Crystal & Symmetry & System & Method & Remark & Result \\
\hline
Ca2Ga3Al & Cm & - & r2SCAN meta-GGA & - & plasma frequency 3.23 eV; rms Fermi velocity 5.67 ×10⁵ m/s; resistivity times mean free path 28.7 ×10⁻¹⁶ Ω m²; lowest plasma frequency 2.69 eV; highest plasma frequency 3.57 eV; resistivity times mean free path along best axis 24.9 ×10⁻¹⁶ Ω m² \\
calcite-type ScBO3 & #167 & N-on-O substitution, in the growth that favours it most & r2SCAN with HSE06 band edges & further charges may be stable & formation energy with Fermi level at valence band top (charge +3) -1.91 eV; formation energy with Fermi level at valence band top (charge +2) -0.47 eV; formation energy with Fermi level at valence band top (charge +1) 1.18 eV; formation energy with Fermi level at valence band top (charge 0) 2.74 eV; formation energy with Fermi level at valence band top (charge -1) 5.59 eV \\
Ca2Ni4Ga3Sn & P-4m2 & - & r2SCAN meta-GGA & - & interband ε2 (0.5 eV) 87; interband ε2 (0.75 eV) 56; interband ε2 (1 eV) 33; interband ε2 (1.25 eV) 24; interband ε2 (1.5 eV) 20; interband ε2 (2 eV) 12 \\
Mg4TiN4 & #2 & antisite Mg on the Ti sublattice & r2SCAN with HSE06 band edges & further charges may be stable & emission width at 300 K (hole capture at charge -2) 0.45 eV \\
Sr2P2S6 & P21/c & (011) surface, ending in SrS over 2 S & r2SCAN meta-GGA & - & surface energy 0.28 J/m² \\
Zr3TaRe4 & #229 & - & r2SCAN meta-GGA & - & energy of formation -0.29 eV per atom \\
Ga4Bi3As & I-42m & - & r2SCAN+rVV10 & - & energy of formation -0.08 eV per atom \\
In3Ga & Pm-3m & - & GGA-PBEsol & - & energy of formation 0.04 eV per atom \\
CaPbSO6 & P312 & - & r2SCAN meta-GGA & doubtful & hole mass (harmonic mean over directions) 4.779 m_e \\
Cr23C6 & #225 & - & PBE+D3 & - & spin moment of Cr 0.00 μB \\
C4H9NaO7 & P-1 & - & r2SCAN+rVV10 & - & electrons per atom (filled shells, H 1s) 0.4; band centre from the valence band top (filled shells, H 1s) -5.58 eV; electrons per atom (filled shells, C 2p) 2.4; band centre from the valence band top (filled shells, C 2p) -4.60 eV; electrons per atom (filled shells, O 2p) 4.9; band centre from the valence band top (filled shells, O 2p) -2.64 eV \\
Cu2Al3 & #166 & - & r2SCAN meta-GGA & - & width of hyperbolic range 0.00 eV; mean interband ε2 from 800 to 2500 nm 69 \\
K4Au2BiSb & #38 & - & r2SCAN+rVV10 shifted to the HSE06 gap & - & refractive index at long wavelengths 2.85; electronic permittivity 8.12; refractive index at 589 nm 3.95; birefringence at long wavelengths 0.722; birefringence at 589 nm 1.763; onset of direct absorption at 1 per μm 1.83 eV \\
PtGaSi & P4/nmm & neutral Pt-on-Si antisite, 24-atom cell, from the pure elements & MS0 & doubtful: it includes the strain energy of another functional's geometry & defect formation energy 0.83 eV \\
V3Te2 & #139 & neutral vacancy on the vanadium sublattice (9-fold site), 25-atom cell & vdW-DF2 & - & density of states within about 0.4 eV of the Fermi level 0.799 states/eV per atom \\
AgTe2 & #164 & - & G₀W₀@r2SCAN & - & lifetime of electrons at 2 eV by G0W0 2.9 fs; inelastic mean free path of electrons at 2 eV by G0W0 1.6 nm; inelastic mean free path of electrons at 5 eV by G0W0 2.3 nm; lifetime of holes at 2 eV by G0W0 4.4 fs; inelastic mean free path of holes at 2 eV by G0W0 3.9 nm \\